DFT results

| compound | space group | method | NN Cr–O separation [angstrom] | NN Lu–O separation [angstrom] | closest curium–oxygen separation [angstrom] |
|---|---|---|---|---|---|
| LuCr₄Cm₃O₁₂ | #6 | r²SCAN+U | 1.97 | 2.20 | 2.30 |